Computed values

With r²SCAN, we obtain for HfCu$_2$Ga$_2$ in I4/mmm, #139 a total DOS at the Fermi energy calculated with SOC of 0.34 per eV per atom.

Calculations on CaPtSbO$_6$ in P$\bar{3}$1c, #163 with r²SCAN yield a total DOS at the Fermi energy calculated with SOC of 0.60 per eV per atom.